DFT results

crystal & symmetry & theory & remark & result \\
\hline
Sc12C5N & C2/m & r²SCAN & - & volume of the conventional unit cell 631.1 Å³; number of formula units Z 2; volume per atom 17.53 Å³ \\
Al2InGaAsSb3 & Amm2 & AM05 & - & unit-cell volume 464.4 Å³; number of formula units Z 2 \\
Fe2Co3Pd2 & C2/m & HISS & doubtful: it relaxed to a cell whose proportions differ from the given one's by over 8% & cell volume V (Z = 2) 193.6 Å³ \\
MgAl2ZrO6 & R32 & rigid-ion Morse (force field) & - & cell volume V (hexagonal axes, 30 atoms) 285.6 Å³ \\
Cu2InAlTe4 & I-42m & PET-OMAD-S+D3(BJ) (machine-learned potential) & - & unit cell volume (16 atoms) 436.8 Å³ \\
AuAg3 & R-3m & PET-OMat-S (machine-learned potential) & - & cell volume (hexagonal axes) 214.1 Å³; number of formula units Z 3 \\
Ti2MoAl5 & Pmmm & SCAN & - & unit cell volume (8 atoms) 123.6 Å³ \\
CrMo2Ir6Zn3 & Cmmm & MACE-MPA-0 (machine-learned potential) & - & cell volume (Z = 2) 342.8 Å³ \\
AgNi2Sn4 & R-3m & PBEsol & - & unit cell volume (hexagonal axes) 407.6 Å³; number of formula units Z 3; volume per atom 19.41 Å³ \\
ZnSiO3 & C2/m & MACE-MPA-0 (machine-learned potential) & - & unit cell volume 197.8 Å³; number of formula units Z 4 \\
MgRuCuGa & F-43m & r²SCAN & - & cell volume (16 atoms) 220.2 Å³ \\
cubic perovskite SrIrO3 & Pm-3m & PBEsol & - & unit-cell volume 61.76 Å³; number of atoms in the cell 5; volume per atom 12.35 Å³ \\
K2SeSO5 & P1 & LDA & - & volume of the conventional unit cell (Z = 1) 152.5 Å³; volume per atom 16.95 Å³ \\
Ca2ZrTiO6 & P4/mmm & rigid-ion Morse (force field) & - & cell volume (10 atoms) 128.4 Å³; volume per atom 12.84 Å³ \\
PbSn2Te2Se & C2 & PET-OMAD-S (machine-learned potential) & - & conventional cell volume 724.1 Å³; number of atoms in the cell 24; volume per atom 30.17 Å³ \\
Sr4Se2BrCl3 & Cm & PBEsol & - & conventional cell volume 604.9 Å³; number of formula units Z 2; volume per atom 30.25 Å³ \\